LiSb3O4Br2 (Amm2)
functional: r²SCAN
r²SCAN bandgap excluding SOC: 2.03 eV

CoAl(110)/MgSiN2(100) interface
functional: r²SCAN+rVV10
remark: this method failed its lab check
ideal work of separation (W_sep): 2.17 J/m²
adhesion energy Wad (capped at twice the metal's surface energy): 2.17 J/m²
contact angle (CA): 101 deg